When Si₃₁Li₄.₆O₆₄.₃ glass is calculated with r²SCAN+rVV10 (remark: a learned potential made the glass), the density is 2.242 g/cm³, the Young's modulus is 64.901 GPa, the mean coordination of the cations is 3.897, the mean bond length is 1.658 Å and the formation energy is -2.929 eV/atom.
Experiment gives SrHfO3 (Pnma) a density of 7.6 g/cm³ (orthorhombic perovskite). We ran DFT-r2SCAN on SrHfO₃ (space group Pnma) and found that its density is 7.64 g/cm³, its energy above competing phases is -49 meV/atom and its cohesive energy is 6.99 eV/atom.
When La₂CrO₆ (space group C2/c) is calculated with DFT-r2SCAN, the density is 5.51 g/cm³, the energy above competing phases is -91 meV/atom and the cohesive energy is 6.19 eV/atom.
We ran DFT-r2SCAN on CaNiPd (space group Imma) and found that its density is 6.725 g/cm³, its mean distance to the nearest neighbour is 2.712 Å, its lattice constant a is 5.055 Å, its lattice constant b is 5.458 Å, its lattice constant c is 7.346 Å and its mean distance from the Pd site to its 12 nearest neighbours is 2.845 Å.
As measured, ZrSnS3 (Pnma) has a density of 4.302 g/cm³ (orthorhombic, calculated from X-ray cell). We ran r²SCAN+rVV10 on ZrSnS₃ (space group Pnma) and found that its density is 4.24 g/cm³, its energy above competing phases is -15 meV/atom and its cohesive energy is 5.04 eV/atom.
When arsenic-tellurium-selenium glass (25 at.% As, 21 at.% Te and 54 at.% Se) is calculated with r²SCAN+rVV10 (remark: a learned potential made the glass), the density is 4.79 g/cm³.
When Sb₃AsS₆ (space group Pmc2₁) is calculated with r²SCAN+rVV10, the density is 4.38 g/cm³, the energy above competing phases is 20 meV/atom and the cohesive energy is 3.25 eV/atom.
We ran DFT-r2SCAN on MnAu₆Al₂ (space group C2/m) and found that its density is 14.4 g/cm³.
We ran r²SCAN+rVV10 on germanium-antimony-tellurium-sulfur glass (8 at.% Ge, 19 at.% Sb, 18 at.% Te and 55 at.% S) (remark: a learned potential made the glass) and found that its density is 3.97 g/cm³.
When Sc₂Ga₄O₉ (space group P3̄c1) is calculated with DFT-r2SCAN, the density is 5.36 g/cm³ and the cohesive energy is 5.64 eV/atom.
When CaAlYZn (space group P4mm) is calculated with DFT-r2SCAN, the density is 3.818 g/cm³, the mean distance to the nearest neighbour is 3.105 Å, the lattice constant a is 3.608 Å, the lattice constant c is 7.397 Å and the mean distance from the Al site to its 14 nearest neighbours is 3.382 Å.
When TiPtAl₂ (space group P4/mmm) is calculated with DFT-r2SCAN, the density is 8.101 g/cm³, the mean distance to the nearest neighbour is 2.690 Å, the lattice constant a is 2.908 Å, the lattice constant c is 7.198 Å and the mean distance from the Pt site to its 8 nearest neighbours is 2.645 Å.
We ran optB86b-vdW on Sc₂BC₂ (space group I4/mmm) and found that its density is 3.54 g/cm³, its energy above competing phases is -13 meV/atom and its states at Fermi level is 0.37 per eV per atom.
When Zr₅ZnSb₂ (space group Cmcm) is calculated with r²SCAN+rVV10, the density is 7.37 g/cm³, the energy above competing phases is 46 meV/atom, the cohesive energy is 5.29 eV/atom and the states at Fermi level is 0.56 per eV per atom.
When AuPd₄ (space group R3̄m) is calculated with DFT-r2SCAN, the density is 13.39 g/cm³, the mean distance to the nearest neighbour is 2.767 Å, the lattice constant a is 2.795 Å, the lattice constant c is 34.24 Å and the shortest distance from Au to another atom is 2.795 Å.
We ran DFT-r2SCAN on Mg2AlTaO6 (space group R3) and found that its density is 5.835 g/cm³, its mean distance to the nearest neighbour is 1.929 Å, its lattice constant a is 5.063 Å, its lattice constant c is 13.56 Å and its mean distance from the Al site to its 6 nearest neighbours is 1.934 Å.